Calculated properties

formula; symmetry; system; theory; remark; result
hexagonal Ga3Nd3Ge2O10S3; P-62c; -; r²SCANh; 4f levels left out; calculated electronic band gap 4.57 eV
orthorhombic Pt2Nb; Immm; -; G0W0@r²SCAN; -; "inelastic lifetime τ of 2 eV electrons in the G0W0 approximation 8.2 fs; inelastic mean free path (IMFP) of 2 eV electrons from G₀W₀ 3.1 nm; inelastic mean free path (IMFP) of 5 eV electrons from G₀W₀ 1.49 nm; hot-hole lifetime at 2 eV (G0W0) 8.8 fs; G0W0 hole inelastic mean free path at 2 eV 2.9 nm"
Y5PdIn2; Pbam; -; DFT-r2SCAN; -; "Re(ε) at 633 nm -4.8; imaginary dielectric function ε2(633 nm) 14"
trigonal Nb4Ba5O15 (01-11); P-3m1; terminated by O over Ba, from the bulk band edges; DFT-HSE06; -; E_vac − E_VBM 4.50 eV